Ba2S2SiTe2 [#11] by r2SCAN+rVV10 => electron DOS effective mass 0.77 m₀, effective conduction band density of states (300 K) 1.7e+19 cm^-3, ΔE to next CB 0.33 eV, mh 0.71 m₀, density of states effective mass of holes 0.87 m₀, effective density of states in the valence band at 300 K 2e+19 cm^-3
Fe4Hf3Nb [#123] by r²SCAN => calculated electronic band gap Eg with SOC included 0.00 eV